First-principles data

Calculations on BaSnSb (space group P-6m2) with r²SCAN+rVV10 yield a ΔHf of -0.73 eV per atom.

Calculations on Bi₂Ti₈V (space group C2/m, no. 12) with r²SCAN yield a ΔHf of -0.06 eV per atom.

With rVV10, we obtain for AsS₃Zn (space group C2/m, no. 12) a ΔHf of -0.31 eV per atom.

Calculations on BaFe₃Ga₃ (space group P2₁/m, no. 11) with PBEsol yield a ΔHf of -0.11 eV per atom.